CaY2Ni4In2 (C2/m); DFT (r2SCAN); worst-axis resistivity scaling figure of merit ρ_0 × λ 26.2 ×10⁻¹⁶ Ω m²
C9H9Br2CuN2 (C2/m); HSE06 with spin–orbit coupling (remark: The electrons are so heavy that they may hop rather than move in bands, which the calculation assumes); intrinsic thermopower along the most conductive direction at 600 K -763 uV/K; intrinsic thermopower along the most conductive direction at 900 K -520 uV/K
Ca2FeSi2 (C2/m); DFT (r2SCAN); modulus of rigidity 46.0 GPa; modulus of elasticity in tension 110 GPa; Poisson's ratio (μ) 0.20; mass per unit volume 3.09 g/cm^3; bulk modulus 59.2 GPa; universal anisotropy factor A_U 0.51
Ag2Ta2O7 (Fd-3m); DFT (r2SCAN); reflectance trough wavelength 620 nm; reflectance at the dip 7 %
ordered Cs₁.₅K₀.₅CdSn (Pm); r2SCAN shifted to the HSE06 gap; long-wavelength refractive index 3.20; ε_inf 10.2; RI at 589 nm 3.64; long-wavelength birefringence 0.691; optical birefringence at 589 nm 1.194; optical absorption edge at 1 μm⁻¹ (direct transitions only) 0.73 eV
Ba₂SrWO₆ (R-3), (0001) face, terminated by a half layer of Sr, with Ba beneath; DFT (r2SCAN); direction-averaged surface stress (tensile positive) 1.5 N/m
SrSiP2 (I-42d); DFT (PBEsol); formation energy from the elements -0.72 eV atom⁻¹
Rb₃Sr₂RuO₆ (C2/m); r2SCAN shifted to the HSE06 gap; refractive index (589 nm, 8° from c) 2.04; refractive index at 589 nm nearly parallel to a* 2.08; index of refraction along b at a wavelength of 589 nm 2.09
cubic Laves phase NbCr₂, As(Cr) defect, 1 in 16; DFT (r2SCAN); DOS within ~0.4 eV of E_F 0.912 states/eV per atom
ZrSe3 (P21/m), S on Se's site, site 2e at 0.74 0.25 0.45, in the growth that favours it most; r2SCAN+rVV10 with HSE06 band edges; ΔH_f (E_F = E_VBM + E_g/2) 0.05 eV
Nb₄Pd₄Pt₃ (C2/m); DFT (r2SCAN); N(E_F) 0.55 per eV per atom
FePtNi₂ (I-4m2), (100) face, 5.4 Å film; PBEsol+DMFT; maximum PM-phase persistent d-shell moment 2.899 μ_B; maximum instantaneous local moment of a d shell 3.013 μ_B
ordered In₀.₇₅Ga₀.₂₅Sb (P-43m), (100) face, terminated by a half layer of In, with 2 Sb beneath; r2SCAN+rVV10; direction-averaged surface stress (tensile positive) 0.5 N/m
P-62m TaN(11-20) on P4/mmm BaNb4O6(001); r2SCAN+rVV10; shortest interatomic distance across the interface 2.12 Å
Ba₂RhPdIn₆ (Immm), (011) face, terminated by a half layer of Pd, with Ba beneath; DFT (r2SCAN); specific surface energy 0.68 J/m2
A15 V₃Ge (Pm-3n), +1% uniaxial strain along [110]; BLYP; DOS within ~0.2 eV of E_F 1.584 states/eV per atom